| Crystal | Space group | Functional | Result |
|---|---|---|---|
| triclinic Hg2BiKBr8 | P-1 | r²SCAN+rVV10 | electron affinity of an isolated layer 4.25 eV; out-of-plane distance between a layer's outermost nuclei 4.02 Å; basal spacing of the crystal 6.27 Å; shortest distance between atoms in adjacent layers 3.15 Å |
| Li2HfI6 | R-3 | r²SCAN+rVV10 | electron affinity of an isolated layer 4.01 eV; out-of-plane distance between a layer's outermost nuclei 3.33 Å; monolayer strain on release from the crystal 0.2 %; basal spacing of the crystal 6.79 Å; shortest distance between atoms in adjacent layers 4.17 Å |
| HTeO3 | Pna21 | r²SCAN+rVV10 | electron affinity of an isolated layer 4.54 eV; out-of-plane distance between a layer's outermost nuclei 5.52 Å; basal spacing of the crystal 6.01 Å; shortest distance between atoms in adjacent layers 1.80 Å |
| monoclinic PtBr2 | P2_1/c | r²SCAN+rVV10 | electron affinity of an isolated layer 4.28 eV; out-of-plane distance between a layer's outermost nuclei 5.58 Å; basal spacing of the crystal 5.89 Å; shortest distance between atoms in adjacent layers 3.50 Å |